First-principles data

Crystal & Space group & Method & Remark & Result \\
\hline
Nb10Pb7 & P-31m & SCAN+rVV10 & - & conventional cell volume 351.0 Å³; number of formula units Z 1; volume per atom 20.65 Å³ \\
rhombohedral Sc2Mg2Pd3 intermetallic & R-3m & DFT (r2SCAN) & - & conventional cell volume (hexagonal axes) 393.3 Å³; number of formula units Z 3 \\
monoclinic NbAu intermetallic & P2_1/m & PET-OMAD-S (machine-learned potential) & - & conventional cell volume (4 atoms) 68.70 Å³ \\
tetragonal Au2CdSiSe4 & I-42m & hybrid DFT (HSE06) & - & conventional cell volume 405.1 Å³; number of atoms in the cell 16 \\
B3 MgTe & - & PET-OMAD-S (machine-learned potential) & - & conventional cell volume 266.8 Å³; number of formula units Z 4; volume per atom 33.35 Å³ \\
orthorhombic Ta2NiIrPt2Zn2 & C222 & DFT-PBEsol & - & conventional cell volume (16 atoms) 230.8 Å³ \\
tetragonal Tl6SeI4 & P4/mnc & vdW-DF3-opt2 & - & conventional cell volume (22 atoms) 811.4 Å³ \\
monoclinic VSn2Se4Te2 & C2/m & rVV10 & not the ground state & conventional cell volume 490.6 Å³; number of atoms in the cell 18 \\
monoclinic scandium indium gallium nitride ScIn3Ga2N6 & Cm & GFN1-xTB (tight binding) & - & conventional cell volume 316.4 Å³; number of formula units Z 2; volume per atom 13.18 Å³ \\
monoclinic gadolinium gallium aluminum oxide GdGaAl2O6 & Cm & DFT-PBEsol & - & conventional cell volume 225.5 Å³; number of formula units Z 2 \\
orthorhombic palladium germanide Pd3Ge & Cmcm & DFT (r2SCAN) & - & conventional cell volume (16 atoms) 239.5 Å³ \\
rhombohedral In3Ga2P4Sb & R3m & DFT (r2SCAN) & - & conventional cell volume (hexagonal axes) 756.3 Å³; number of formula units Z 3; volume per atom 25.21 Å³ \\